Computed values

crystal  space group  functional  result
tetragonal WPd12Ga3  P4/mmm  r²SCAN  mean Bader charge on tungsten atoms 1.19 e; mean Bader charge on palladium atoms -0.26 e; mean Bader charge on gallium atoms 0.66 e
CdIr2Ge2  I4/mmm  r²SCAN  softest optical mode frequency at q = 0 (negative if unstable) 46.26 cm⁻¹